DFT results

With DFT-r2SCAN, we obtain for Sr2Ir2Zn3Ga (space group Cm) a Fermi-level density of states g(EF) in the presence of SOC of 0.51 per eV per atom.

Calculations on Al2La3Sn4 (space group C2/m, No. 12) with DFT-r2SCAN yield a Fermi-level density of states g(EF) in the presence of SOC of 0.52 per eV per atom.

With DFT-r2SCAN, we obtain for CuMnIrS4 (space group Imma) a Fermi-level density of states g(EF) in the presence of SOC of 0.20 per eV per atom and an atomisation energy per atom including spin-orbit effects of 4.26 eV/atom.

Calculations on Pd2Pt3W (space group P2/m, No. 10) with DFT-r2SCAN yield a Fermi-level density of states g(EF) in the presence of SOC of 0.74 per eV per atom.

Calculations on RhSn (space group P6/mmm, No. 191) with DFT-r2SCAN yield a Fermi-level density of states g(EF) in the presence of SOC of 0.28 per eV per atom.

With DFT-r2SCAN, we obtain for As4Fe4Hf3 (space group Pm, No. 6) a Fermi-level density of states g(EF) in the presence of SOC of 0.27 per eV per atom.

With DFT-r2SCAN, we obtain for AuCu2Pt5Y2 (space group P4/mbm, No. 127) a Fermi-level density of states g(EF) in the presence of SOC of 0.44 per eV per atom.

Calculations on Ba5Au3 (space group P63/mcm) with DFT-r2SCAN yield a Fermi-level density of states g(EF) in the presence of SOC of 0.78 per eV per atom.

Calculations on CaSn5Sr2 (space group Cmcm, No. 63) with DFT-r2SCAN yield a Fermi-level density of states g(EF) in the presence of SOC of 0.38 per eV per atom.

With DFT-r2SCAN, we obtain for Ag12SnZn3 (space group P4/mmm, No. 123) a Fermi-level density of states g(EF) in the presence of SOC of 0.26 per eV per atom.

With DFT-r2SCAN, we obtain for B6Ta2V (space group P6/mmm, No. 191) a Fermi-level density of states g(EF) in the presence of SOC of 0.33 per eV per atom and an atomisation energy per atom including spin-orbit effects of 7.02 eV/atom.

Calculations on Al9CaIr2 (space group P6/mmm, No. 191) with DFT-r2SCAN yield a Fermi-level density of states g(EF) in the presence of SOC of 0.14 per eV per atom and an atomisation energy per atom including spin-orbit effects of 4.48 eV/atom.

With DFT-r2SCAN, we obtain for GaNb2Pt (space group P21/m, No. 11) a Fermi-level density of states g(EF) in the presence of SOC of 0.61 per eV per atom.

Calculations on CrCuNaTe3 (space group P21/m, No. 11) with r2SCAN+rVV10 yield a Fermi-level density of states g(EF) in the presence of SOC of 0.30 per eV per atom.

With r2SCAN+rVV10, we obtain for GeSb (space group P-3m1, No. 164) a Fermi-level density of states g(EF) in the presence of SOC of 0.13 per eV per atom.

With r2SCAN+rVV10, we obtain for AgInTe3Ti (space group P21/m, No. 11) a Fermi-level density of states g(EF) in the presence of SOC of 0.10 per eV per atom.

With DFT-r2SCAN, we obtain for GaNiU (space group P-62m, No. 189) a Fermi-level density of states g(EF) in the presence of SOC of 0.76 per eV per atom.

Calculations on B4Ir4Sm (space group P42/n, No. 86) with DFT-r2SCAN yield a Fermi-level density of states g(EF) in the presence of SOC of 0.26 per eV per atom.

Calculations on CoPW (space group P-62m, No. 189) with DFT-r2SCAN yield a Fermi-level density of states g(EF) in the presence of SOC of 0.65 per eV per atom and an atomisation energy per atom including spin-orbit effects of 5.55 eV/atom.

Calculations on Hf5P7Pd9 (space group Amm2, No. 38) with DFT-r2SCAN yield a Fermi-level density of states g(EF) in the presence of SOC of 0.26 per eV per atom.

With DFT-r2SCAN, we obtain for Cr2IrRh5 (space group Pbam, No. 55) a Fermi-level density of states g(EF) in the presence of SOC of 0.94 per eV per atom and an atomisation energy per atom including spin-orbit effects of 5.13 eV/atom.

With DFT-r2SCAN, we obtain for Ir6TiW (space group P4/mmm, No. 123) a Fermi-level density of states g(EF) in the presence of SOC of 0.30 per eV per atom and an atomisation energy per atom including spin-orbit effects of 6.92 eV/atom.

With DFT-r2SCAN, we obtain for Heusler AuCuZn2 a Fermi-level density of states g(EF) in the presence of SOC of 0.24 per eV per atom.

With r2SCAN+rVV10, we obtain for Y5SbTe5 (space group C2/m) a Fermi-level density of states g(EF) in the presence of SOC of 0.32 per eV per atom.